DFT results

According to r2SCAN+U shifted to the HSE06 gap, Mn$_2$S$_3$O$_{12}$ (R$\bar{3}$, #148) has an ordinary-ray index of refraction at a wavelength of 589 nm of 1.64 and a refractive index along the c axis at 589 nm of 1.26.

According to r2SCAN meta-GGA, Co$_5$Ca$_2$C$_4$ (Fmmm, #69) has a density of 5.99 g/cm3.